Within r2SCAN with HSE06 band edges, Ta9VO25 (I-4) (remark: only lower bounds) is found to have a p type limit above valence band of 1.61 eV.